At the r2SCAN+rVV10 level, C₆H₂₁BN₃P (Cc) shows a nearest neighbours (C–H) of 1.09 Å, a nearest neighbours (H–B) of 1.21 Å, a nearest neighbours (C–N) of 1.45 Å and a nearest neighbours (P–N) of 1.65 Å.
At the r2SCAN level, the potassium yttrium tantalum oxide K₃YTa₂O₈ (P3̄m1) shows a nearest neighbours (Ta–O) of 1.80 Å, a nearest neighbours (Y–O) of 2.25 Å and a nearest neighbours (K–O) of 2.47 Å.
At the r2SCAN+rVV10 level, the thallium actinium telluride Tl₅AcTe₄ (C2/m) shows a nearest neighbours (Tl–Te) of 3.19 Å, a nearest neighbours (Ac–Te) of 3.29 Å and a nearest neighbours (Tl–Tl) of 3.41 Å.
According to r2SCAN, the yttrium iron nickel silicide YFeNiSi₂ (I4̄m2) has a nearest neighbours (Fe–Si) of 2.30 Å, a nearest neighbours (Ni–Si) of 2.30 Å and a nearest neighbours (Y–Si) of 3.07 Å.